First-principles data

cubic ordered Ga0.875Al0.125P (F-43m, #216); r²SCAN; volume: 20.3 Å³ per atom
hexagonal Sc6PtTe2 (P-62m, #189); r²SCAN; nearest neighbours (Sc–Pt): 2.70 Å; nearest neighbours (Sc–Te): 3.00 Å
orthorhombic AuSbSe (Pmn2_1, #31); r²SCAN+rVV10; interband ε2 (3 eV): 12; interband ε2 (5 eV): 7.6
Cr(110) on CoSi2(110) (fluorite structure); r²SCAN+rVV10 (remark: this method failed its lab check); work of separation: 4.06 J/m²; work of adhesion (at most twice the metal's surface energy): 4.06 J/m²